{"compound": "Ba3Lu4O9", "space_group": "R3, rhombohedral", "system": "ε_biax = +2.4% in the (10-10) plane, all other strains zero", "method": "DFT-PBEsol", "lowest q = 0 optical phonon frequency ν_opt (minus sign if imaginary) [1/cm]": 39.64, "mean electronic dielectric constant ε∞": 4.333, "direction-averaged n(0)": 2.082}
{"compound": "BaSc3Al8", "space_group": "P3m1, trigonal", "method": "PET-OMat-S (machine-learned potential)", "lowest q = 0 optical phonon frequency ν_opt (minus sign if imaginary) [1/cm]": 109.2}
{"compound": "MoRuHg", "space_group": "I4mm, tetragonal", "method": "DFT-HSE06", "lowest q = 0 optical phonon frequency ν_opt (minus sign if imaginary) [1/cm]": 77.16}
{"compound": "3R-silver aluminum oxide", "system": "shear strain of +3% between the [0001] and [11-20] directions", "method": "DFT-r2SCAN", "lowest q = 0 optical phonon frequency ν_opt (minus sign if imaginary) [1/cm]": 95.02, "mean electronic dielectric constant ε∞": 5.305, "direction-averaged n(0)": 2.303}
{"compound": "BeCdSn2Bi4", "space_group": "I-4, tetragonal", "method": "DFT-PBEsol", "lowest q = 0 optical phonon frequency ν_opt (minus sign if imaginary) [1/cm]": 26.75}
{"compound": "PtTe2", "space_group": "P-3m1", "system": "-2.4% biaxial strain in the (0001) plane", "method": "SevenNet-0 (machine-learned potential)", "lowest q = 0 optical phonon frequency ν_opt (minus sign if imaginary) [1/cm]": 86.16}
{"compound": "NaGaSTe", "space_group": "P-3m1, trigonal", "system": "keeping the InGaSTe lattice", "method": "rVV10", "lowest q = 0 optical phonon frequency ν_opt (minus sign if imaginary) [1/cm]": -32.71}
{"compound": "AuNO2F6", "space_group": "P2/m", "method": "SevenNet-0+D3(BJ) (machine-learned potential)", "lowest q = 0 optical phonon frequency ν_opt (minus sign if imaginary) [1/cm]": -26.66}
{"compound": "YNb2Al4", "space_group": "I4/mmm, tetragonal", "method": "MACE-MPA-0 (machine-learned potential)", "lowest q = 0 optical phonon frequency ν_opt (minus sign if imaginary) [1/cm]": 95.95}
{"compound": "NaZnSb (sodium zinc antimonide)", "space_group": "F-43m, cubic", "method": "MACE-MPA-0 (machine-learned potential)", "lowest q = 0 optical phonon frequency ν_opt (minus sign if imaginary) [1/cm]": 114.3}
{"compound": "In3Ga2P2Sb3", "space_group": "R3m, rhombohedral", "system": "+0.5% strain applied along the [0001] axis", "method": "DFT-PBEsol", "lowest q = 0 optical phonon frequency ν_opt (minus sign if imaginary) [1/cm]": 26.86}
{"compound": "In4GaAs5", "space_group": "Imm2", "system": "-3% uniaxial strain along [100]", "method": "DFT-PBEsol", "lowest q = 0 optical phonon frequency ν_opt (minus sign if imaginary) [1/cm]": 42.64}
{"compound": "LaYCuGe", "space_group": "Amm2", "method": "PET-MAD-S 1.6 (machine-learned potential)", "lowest q = 0 optical phonon frequency ν_opt (minus sign if imaginary) [1/cm]": 92.85}
{"compound": "LuOH", "space_group": "R-3m, rhombohedral", "method": "r2SCAN+D3(BJ)", "lowest q = 0 optical phonon frequency ν_opt (minus sign if imaginary) [1/cm]": 96.59, "mean electronic dielectric constant ε∞": 4.589, "direction-averaged n(0)": 2.142, "extraordinary minus ordinary refractive index": -0.070}
{"compound": "LiZrIrGe", "space_group": "F-43m, cubic", "method": "PET-MAD-S 1.6 (machine-learned potential)", "lowest q = 0 optical phonon frequency ν_opt (minus sign if imaginary) [1/cm]": 147.0}
{"compound": "ordered Si0.5Sn0.5O2", "space_group": "P2_1/c, monoclinic", "method": "DFT-PBEsol", "lowest q = 0 optical phonon frequency ν_opt (minus sign if imaginary) [1/cm]": 137.1, "Tr(κL)/3 at 300 K [W m-1 K-1]": 12.26, "directionally averaged lattice thermal conductivity at 300 K without isotope scattering [W m-1 K-1]": 12.51}
{"compound": "SnTaS3Se", "space_group": "P3m1", "method": "rVV10", "lowest q = 0 optical phonon frequency ν_opt (minus sign if imaginary) [1/cm]": 24.64}
{"compound": "GaBNAs", "space_group": "P-6m2", "method": "rev-vdW-DF2", "lowest q = 0 optical phonon frequency ν_opt (minus sign if imaginary) [1/cm]": 30.34}
{"compound": "Pt8NiPd", "space_group": "P4/m", "system": "+0.8% biaxial strain in the (001) plane", "method": "EAM (force field)", "lowest q = 0 optical phonon frequency ν_opt (minus sign if imaginary) [1/cm]": 76.69}
{"compound": "ZrNbFe2", "space_group": "P4/mmm, tetragonal", "method": "DFT-HSE06", "remark": "doubtful", "lowest q = 0 optical phonon frequency ν_opt (minus sign if imaginary) [1/cm]": -101.4}
{"compound": "TiNbAu", "space_group": "P4/nmm, tetragonal", "method": "DFT-r2SCAN", "lowest q = 0 optical phonon frequency ν_opt (minus sign if imaginary) [1/cm]": 83.47}
{"compound": "Sr3NbSn2O9", "space_group": "P-3m1, trigonal", "method": "DFT-PBEsol", "lowest q = 0 optical phonon frequency ν_opt (minus sign if imaginary) [1/cm]": -133.4}
{"compound": "CdHgSSe", "space_group": "P3m1, trigonal", "method": "DFT-r2SCAN", "lowest q = 0 optical phonon frequency ν_opt (minus sign if imaginary) [1/cm]": 16.99}
{"compound": "SnSi5", "space_group": "C2/m", "method": "DFT-HSE06", "lowest q = 0 optical phonon frequency ν_opt (minus sign if imaginary) [1/cm]": 65.73}
{"compound": "TiSi2C3", "space_group": "P3m1, trigonal", "method": "PET-OMAD-S+D3(BJ) (machine-learned potential)", "lowest q = 0 optical phonon frequency ν_opt (minus sign if imaginary) [1/cm]": 63.41, "Tr(κL)/3 at 300 K [W m-1 K-1]": 79.36, "κL perpendicular to c at 300 K [W m-1 K-1]": 107.3, "c-axis lattice thermal conductivity at 300 K [W m-1 K-1]": 23.48, "directionally averaged lattice thermal conductivity at 300 K without isotope scattering [W m-1 K-1]": 88.05}
{"compound": "Cu3VS2Te2", "space_group": "Cmm2, orthorhombic", "method": "PET-MAD-S 1.6 (machine-learned potential)", "lowest q = 0 optical phonon frequency ν_opt (minus sign if imaginary) [1/cm]": 67.48, "Tr(κL)/3 at 300 K [W m-1 K-1]": 7.807, "directionally averaged lattice thermal conductivity at 300 K without isotope scattering [W m-1 K-1]": 7.997}
{"compound": "Ti4PdAg", "space_group": "Cmmm, orthorhombic", "method": "DFT-r2SCAN", "lowest q = 0 optical phonon frequency ν_opt (minus sign if imaginary) [1/cm]": -29.98}
{"compound": "InAsO4 (indium(III) arsenate)", "space_group": "I-4, tetragonal", "method": "DFT-r2SCAN", "lowest q = 0 optical phonon frequency ν_opt (minus sign if imaginary) [1/cm]": 110.7}
{"compound": "BaCuZnSn", "space_group": "R3m", "system": "on the lattice of BaCuZnAl", "method": "DFT-r2SCAN", "lowest q = 0 optical phonon frequency ν_opt (minus sign if imaginary) [1/cm]": 57.82}
{"compound": "Hf2Ru", "space_group": "P-3m1, trigonal", "method": "DFT-r2SCAN", "lowest q = 0 optical phonon frequency ν_opt (minus sign if imaginary) [1/cm]": 85.10}
{"compound": "MgCu5", "space_group": "Cmmm, orthorhombic", "system": "keeping the MgNi5 lattice", "method": "EAM (force field)", "lowest q = 0 optical phonon frequency ν_opt (minus sign if imaginary) [1/cm]": 87.69}
{"compound": "SrAlO3", "space_group": "Pm-3m, cubic", "system": "shear strain of +4.5% between the [110] and [001] directions", "method": "WC", "lowest q = 0 optical phonon frequency ν_opt (minus sign if imaginary) [1/cm]": 188.7}